Crystal  Space group  Functional  Result
tantalum pentoxide  I4/mmm, No. 139  MACE-MPA-0 (machine-learned potential)  unit cell volume 265.5 Å³; number of formula units Z 2
Al1 F2 I1 O3  P6_3, No. 173  r²SCAN  unit cell volume (Z = 6) 678.3 Å³
ordered Sn0.5Ge0.5  P6_3mc, No. 186  GGA-PBE  unit cell volume (4 atoms) 119.7 Å³; volume per atom 29.93 Å³
Al3 As1 Bi1 Ga1 P2  Cm, No. 8  PET-OMAD-S (machine-learned potential)  unit cell volume 375.1 Å³; number of formula units Z 2
trinickel phosphide  Pm-3m, No. 221  PET-OMat-S (machine-learned potential)  unit cell volume (4 atoms) 42.34 Å³
silicon carbide  P6_3/mmc, No. 194  GGA-PBE  unit cell volume 34.13 Å³; number of formula units Z 2; volume per atom 8.533 Å³
CsAg2Cl2I  P21/m  r²SCAN  unit cell volume (12 atoms) 399.2 Å³
Li2NaBi  Fm-3m  PET-OMAD-S+D3(BJ) (machine-learned potential)  unit cell volume 303.6 Å³; number of formula units Z 4
C3 Ti3 V1  Cmcm, No. 63  GGA-PBEsol  unit cell volume 304.4 Å³; number of atoms in the cell 28
Ba1 Mg2 P2  I4/mmm, No. 139  MS2  unit cell volume 237.6 Å³; number of formula units Z 2
Ge1 Mo1 O6 Ti1  P-42_1m, No. 113  r2SCAN+U  unit cell volume (Z = 4) 376.2 Å³
Fr2ScInCl6  Fm-3m  r²SCAN  unit cell volume 1346 Å³; number of formula units Z 4
VMnH4  I41/amd  r²SCAN  unit cell volume (Z = 4) 162.5 Å³
Ag5 S4 Sb1  C2/m, No. 12  PET-MAD-S 1.6 (machine-learned potential)  unit cell volume (Z = 2) 404.7 Å³
CuPS3  P42/mnm  HSE  unit cell volume 440.3 Å³; number of formula units Z 4
I8 Mg3 Os1  P6_3mc, No. 186  HSE06+D3  unit cell volume 736.3 Å³; number of formula units Z 2
Cu1 Sc1 Se1 Te1  R3m, No. 160  GGA-PBEsol  unit cell volume (hexagonal axes, Z = 3) 314.8 Å³; volume per atom 26.24 Å³
zinc  Fmmm, No. 69  optB88-vdW  unit cell volume 64.23 Å³; number of atoms in the cell 4
F5 K1 Ti1  Immm, No. 71  DFT-LDA  unit cell volume (Z = 2) 235.2 Å³
rock-salt tin monosulfide  -  revTPSS  unit cell volume 194.2 Å³; number of atoms in the cell 8
KTaF6  Fm-3m  PET-MAD-S 1.6+D3(BJ) (machine-learned potential)  unit cell volume (Z = 4) 741.2 Å³; volume per atom 23.16 Å³
TiNbC2  I41/amd  r²SCAN  unit cell volume 171.5 Å³; number of atoms in the cell 16; volume per atom 10.72 Å³
Au3 Cu3 Ge2 Li4  Cm, No. 8  PET-MAD-S 1.6 (machine-learned potential)  unit cell volume (Z = 2) 387.2 Å³; volume per atom 16.13 Å³
zinc fluoride  Fm-3m, No. 225  revPBE  unit cell volume 134.9 Å³; number of formula units Z 4
cubic SrRuO3  Pm-3m  MACE-MPA-0 (machine-learned potential)  unit cell volume 63.10 Å³; number of atoms in the cell 5
YSc2MgAu4  R-3m  r²SCAN  unit cell volume (hexagonal axes) 479.8 Å³; number of formula units Z 3
Cu1 Li2 Sn1  F-43m, No. 216  GGA-PBEsol  unit cell volume 240.1 Å³; number of atoms in the cell 16; volume per atom 15.01 Å³
Cd1 O2 Sn1  P4/nmm, No. 129  DFT-LDA  unit cell volume 151.8 Å³; number of atoms in the cell 8
Ag1 Cu1 F6  R-3, No. 148  vdW-DF3-opt2  unit cell volume (hexagonal axes, 24 atoms) 314.0 Å³; volume per atom 13.08 Å³
Al7 Au8 In1 Na2  P1, No. 1  r²SCAN  unit cell volume 379.4 Å³; number of formula units Z 1
As4 Be1 Ge2 Zn1  I-4, No. 82  r2SCANh  unit cell volume (Z = 2) 336.2 Å³
Cs2CaSnF6  Fm-3m  HSE06+D3  unit cell volume (Z = 4) 784.4 Å³